Simulation summary

* ScPd/germanium(111): r²SCAN with HSE06 band edges (remark: this method failed its lab check) electron Schottky barrier 0.31 eV, hole Schottky barrier 0.35 eV
* Ba2Sb2O5 [Pnma]: r2SCAN splitting of the top two valence bands 0.00 eV